DFT results

Formula	Symmetry	Functional	Result
Sb2Se2Te	R-3m	PBE+D3(BJ)	conventional cell volume (hexagonal axes, Z = 3) 416.1 Å³
Zr2Hf3S4Se6	Cm	r2SCAN+D3(BJ)	conventional cell volume 728.8 Å³; number of formula units Z 2